DFT results

formula, symmetry, functional, result
Sr5Au2O8, I4/mmm, HSE06 hybrid DFT, unit-cell volume 453.3 Å³; number of formula units Z 2
Cu7GaAl4, P-1, r2SCAN meta-GGA, unit-cell volume 152.5 Å³; number of formula units Z 1; volume per atom 12.71 Å³
MgZnSSe, R3m, DFT-LDA, unit-cell volume (hexagonal axes) 265.8 Å³; number of formula units Z 3; volume per atom 22.15 Å³
NbRu5PtAl5, I-4m2, DFT (PBEsol), unit-cell volume (Z = 2) 328.1 Å³; volume per atom 13.67 Å³
TlCaTiBr6, C2/c, r2SCAN+U+rVV10, unit-cell volume (Z = 4) 1207 Å³
Ba2CdIn2O6, C2/m, MACE-MPA-0 (machine-learned potential), unit-cell volume (Z = 2) 407.1 Å³
ScHf2Nb, Pmm2, DFT (PBE), unit-cell volume (4 atoms) 86.23 Å³
Cs17LiPr18S36, P3m1, HSEsol, unit-cell volume 2210 Å³; number of atoms in the cell 72
PbZrO3, Pba2, r2SCAN meta-GGA, unit-cell volume (Z = 4) 293.8 Å³
Cs2MoOBr5, I4mm, r2SCAN meta-GGA, unit-cell volume 625.0 Å³; number of atoms in the cell 18
BeZnTe2, Cm, r2SCAN meta-GGA, unit-cell volume 203.4 Å³; number of formula units Z 2
CdHgS2, P-4m2, DFT (PBE), unit-cell volume 107.5 Å³; number of formula units Z 1
Sc6PuO12, R-3, r2SCAN meta-GGA, unit-cell volume (hexagonal axes) 672.0 Å³; number of formula units Z 3
Li2CuAl2, I4_1/amd, DFT (PBEsol), unit-cell volume 314.0 Å³; number of atoms in the cell 20
K2CaI3Br, Cm, DFT (PBEsol), unit-cell volume (Z = 2) 526.9 Å³; volume per atom 37.64 Å³
ordered Cd0.5Hg0.5Se, R3m, r2SCAN meta-GGA, "unit-cell volume (hexagonal axes, 12 atoms) 351.6 Å³; volume per atom 29.30 Å³"